DFT results

HSE06 run on stibnite (Sb2S3), (201) surface, outermost layer a half layer of S, subsurface S (out of SbS), Sb (out of SbS), Sb and S, from the bulk band edges finished: surface ionization energy = 6.08 eV